First-principles data

Formula	Symmetry	Case	Theory	Remark	Net moment [μB/atom]
zincblende CuCl	-	-	r²SCAN+rVV10	-	0.0
triclinic Cl6 Cu2 Fe1 K1	P-1, No. 2	-	r²SCAN+U+rVV10	-	0.5
cubic Mn1 Mo1 Nb1 Ti1	F-43m, No. 216	-	DFT (r2SCAN)	-	0.0
π-TmBO3	-	-	DFT (r2SCAN)	4f moments left out	0.0
trigonal Ba1 O1 Zn1	P3m1, No. 156	-	DFT (r2SCAN)	-	0.0
monoclinic Ba4 O7	C2/m, No. 12	-	hybrid DFT (HSE06)	-	0.0
monoclinic Al1 F4 Tl1	C2/c, No. 15	-	DFT (r2SCAN)	-	0.0
tetragonal Al4 Mn1 Pd5	P4/mmm, No. 123	-	DFT (r2SCAN)	not the ground state	0.4
andalusite-type Al2GeO5	-	-	r²SCAN+rVV10	-	0.0
1T-VSe2	-	at 1 GPa	rVV10	-	0.2
MnZnO2	P-4m2	-	PBEsol+SOC	-	1.2
Zn6MnO8	Fm-3m	-	hybrid DFT (HSE06)	-	0.2